{"compound": "Sc2CoNi3Si4", "space_group": "P-4m2", "method": "r²SCAN", "nearest neighbours (Ni–Si) [Å]": 2.23, "nearest neighbours (Co–Si) [Å]": 2.27, "nearest neighbours (Sc–Si) [Å]": 2.89}